Computed values

r2SCAN+rVV10 predicts that EuInNa2Sb2 (space group Pmc2_1) has a unit cell volume (Z = 2) of 356.5 Å³. PBEsol predicts that AlB2-type B2Cr (space group P6/mmm) has a unit cell volume of 22.16 Å³, a number of atoms in the cell of 3 and a volume per atom of 7.386 Å³. HSEsol predicts that HfNb4 (space group C2/m) has a unit cell volume of 182.7 Å³, a number of atoms in the cell of 10 and a volume per atom of 18.27 Å³. PET-OMAD-S (machine-learned potential) gives Ge2Mg2N3P (space group C2) a unit cell volume of 220.5 Å³ and a number of formula units Z of 2. r2SCAN gives KNiO4Sb (space group Cm) a unit cell volume (14 atoms) of 201.6 Å³. MACE-MPA-0 (machine-learned potential) gives Ta3NbN4 (space group P3m1) a unit cell volume (8 atoms) of 101.6 Å³. MACE-MPA-0 (machine-learned potential) predicts that Ge2SiSn (space group Pmn2_1) has a unit cell volume of 200.2 Å³ and a number of formula units Z of 2. r2SCAN predicts that AgF6Os (space group R-3) has a unit cell volume (hexagonal axes) of 364.6 Å³, a number of atoms in the cell of 24 and a volume per atom of 15.19 Å³. r2SCAN gives NaInGe2O6 (space group C2/c) a unit cell volume (Z = 4) of 502.8 Å³. r2SCAN gives C8Hf4MgNb6Sn4 (space group R-3m) a unit cell volume (hexagonal axes, 69 atoms) of 1024 Å³ and a volume per atom of 14.84 Å³. r2SCAN predicts that Ag8Fe (space group I4/mmm) (remark: not the ground state) has a unit cell volume (18 atoms) of 304.4 Å³ and a volume per atom of 16.91 Å³. PBE+U gives F7FeTl2Zn (space group Imma) a unit cell volume (44 atoms) of 714.1 Å³. r2SCAN gives Ge2NbO6 (space group Cmcm) a unit cell volume (72 atoms) of 730.1 Å³. r2SCAN gives PuCu5Al7 (space group Imm2) a unit cell volume of 381.4 Å³, a number of formula units Z of 2 and a volume per atom of 14.67 Å³. r2SCAN gives K3AgO2 (space group Ibam) a unit cell volume (Z = 4) of 488.5 Å³. HSEsol predicts that K2HgGeSe4 (space group I-42m) has a unit cell volume (16 atoms) of 432.3 Å³. MACE-MPA-0 (machine-learned potential) gives Al4As2InP3 (space group Imm2) a unit cell volume of 454.7 Å³ and a number of atoms in the cell of 20. r2SCAN+rVV10 predicts that CsLuS2 (space group R-3m) has a unit cell volume (hexagonal axes, 12 atoms) of 329.3 Å³. r2SCAN+rVV10 predicts that La3S2Te2 (space group I2_13) has a unit cell volume (Z = 4) of 780.9 Å³. r2SCAN+rVV10 predicts that AgMg2Pd (space group P4/mmm) has a unit cell volume of 66.68 Å³ and a number of formula units Z of 1. Stillinger-Weber (force field) predicts that CdSe2Zn (space group R3m) has a unit cell volume (hexagonal axes, 12 atoms) of 300.9 Å³ and a volume per atom of 25.08 Å³. r2SCAN predicts that Al3In2MnO12Sc2 (space group P-6m2) has a unit cell volume of 215.4 Å³ and a number of atoms in the cell of 20. r2SCAN+rVV10 predicts that K2PdBr4 (space group P4/mmm) has a unit cell volume (7 atoms) of 227.9 Å³. PBEsol predicts that corundum-type Mg4O9Ta2 has a unit cell volume of 323.0 Å³, a number of formula units Z of 2 and a volume per atom of 10.77 Å³.